Compound	Symmetry	Theory	Quadrupole coupling size (In) [MHz]	Highest NQR line (In) [MHz]
Sr$_{2}$Zn$_{15}$In$_{2}$	R$\bar{3}$m	r2SCAN meta-GGA	136	22.7